Within DFT (r2SCAN), HfV3O6 (R-3) (-1.6% biaxial strain in the (0001) plane) is found to have an energy relative to the unstrained cell of 5.808 meV/atom and a mean in-plane stress, positive in tension of -4.643 GPa.